When PtMoTa<sub>6</sub> (space group I4/mmm) is calculated with DFT-r2SCAN, the interband ε2 (3 eV) is 18 and the interband ε2 (5 eV) is 13.